Simulation summary

DFT-r2SCAN predicts that BaCaAg4 [P6/mmm] has a unit cell volume of 158.6 Å³, a number of formula units Z of 1 and a volume per atom of 26.43 Å³.
rigid-ion Morse (force field) predicts that SnTiO4 [Cc] (remark: doubtful) has a conventional cell volume of 624.5 Å³ and a number of formula units Z of 4.
DFT (LDA) predicts that MgBaSe2 [Cmcm] has a unit-cell volume of 455.2 Å³ and a number of atoms in the cell of 16.
r2SCANh predicts that ScGdS3 [Pnma] has a unit cell volume (Z = 4) of 431.0 Å³ and a volume per atom of 21.55 Å³.
r2SCAN+rVV10 gives ZnAg2GeTe4 [I-4] a volume of the unit cell of 479.5 Å³ and a number of formula units Z of 2.
DFT-PBEsol gives ZrLu2O5 [Cmcm] a volume of the unit cell (Z = 4) of 472.5 Å³.
r2SCAN+D4 predicts that BiSrBaSbO6 [Cm] has a unit cell volume (20 atoms) of 303.0 Å³ and a volume per atom of 15.15 Å³.
r2SCAN+D3(BJ) predicts that Ti2ZrSe6 [R-3] has a volume of the unit cell (hexagonal axes, 27 atoms) of 623.1 Å³.
r2SCAN+rVV10 gives CdSmCsSe3 [Cmcm] a unit cell volume (24 atoms) of 763.4 Å³ and a volume per atom of 31.81 Å³.
DFT-r2SCAN predicts that Bi2Cd4O [I4/mmm] has a unit-cell volume (14 atoms) of 335.6 Å³.
PET-OMat-S (machine-learned potential) gives Ti2SbBi [R-3m] a unit cell volume (hexagonal axes, Z = 3) of 277.0 Å³.
DFT-r2SCAN gives BeZn3S4 [P-43m] a unit cell volume (Z = 1) of 145.5 Å³.